Computed values

SrCN2 (01-12) with a SrF2 (110) overlayer by r²SCAN+rVV10 => interfacial work of separation 1.10 J m⁻², shortest interatomic distance across the interface 2.61 angstrom, interface dipole -1.31 eV
BaBiO3 (111) with a cubic ZrO2 (110) overlayer by r²SCAN+rVV10 => interfacial work of separation 2.04 J m⁻², shortest interatomic distance across the interface 2.01 angstrom, interface dipole -0.49 eV
P42/mnm MgF2(100) on Pnma BaSi2O5(100) by r²SCAN+rVV10 => interfacial work of separation 0.319 J m⁻², shortest interatomic distance across the interface 2.56 angstrom, interface dipole 1.04 eV
BaSnO3 (100) with a NdSb (100) overlayer by r²SCAN+rVV10 (remark: this method failed a lab check: work of separation) => interfacial work of separation 1.33 J m⁻²
Os (0001) with a ZrN (100) overlayer by r²SCAN+rVV10 => interfacial work of separation 2.96 J m⁻², shortest interatomic distance across the interface 2.33 angstrom, Φ(ZrN) − Φ(Os) -3.26 eV
Ge (110) with a ZnSiAs2 (110) overlayer by r²SCAN+rVV10 => interfacial work of separation 2.08 J m⁻², shortest interatomic distance across the interface 2.39 angstrom, interface dipole -0.0892 eV
CoPt (101) with a PrPt2 (111) overlayer by r²SCAN+rVV10 => interfacial work of separation 3.37 J m⁻², shortest interatomic distance across the interface 2.61 angstrom, Φ(PrPt2) − Φ(CoPt) -1.02 eV
NbP (101) with a Cd (0001) overlayer by r²SCAN+rVV10 => interfacial work of separation 1.48 J m⁻², shortest interatomic distance across the interface 2.64 angstrom, Φ(Cd) − Φ(NbP) -0.644 eV
Nb5N6 (0001) with a ScSe (100) overlayer, fit 2 by r²SCAN+rVV10 => interfacial work of separation 1.28 J m⁻², shortest interatomic distance across the interface 2.64 angstrom, Φ(ScSe) − Φ(Nb5N6) -0.105 eV
La2Zr2O7 (110) with an Al (110) overlayer by r²SCAN+rVV10 (remark: this method failed a lab check: work of separation) => interfacial work of separation 1.02 J m⁻²
ZrSiO4 (100) with a TiAl (110) overlayer by r²SCAN+rVV10 (remark: this method failed a lab check: work of separation) => interfacial work of separation 1.30 J m⁻²
I41/amd GdVO4(110) on Pna21 ZnSiN2(100) by r²SCAN+rVV10 => interfacial work of separation 1.62 J m⁻², shortest interatomic distance across the interface 1.60 angstrom, interface dipole 0.146 eV
Pnma NiGe(011) on Pmn21 Ag3PS4(110) by r²SCAN+rVV10 (remark: this method failed a lab check: work of separation) => interfacial work of separation 0.984 J m⁻²
C2/m Nb2Se(100) on Pnma SrSnO3(001) by r²SCAN+rVV10 (remark: this method failed a lab check: work of separation) => interfacial work of separation 2.58 J m⁻²
MgO (100) with a Ti2N (110) overlayer by r²SCAN+rVV10 (remark: this method failed a lab check: work of separation) => interfacial work of separation 1.83 J m⁻²
Pm-3m ThRh3(111) on P-62m Pd2Si(0001) by r²SCAN+rVV10 => interfacial work of separation 3.28 J m⁻², shortest interatomic distance across the interface 2.27 angstrom, Φ(ThRh3) − Φ(Pd2Si) -0.850 eV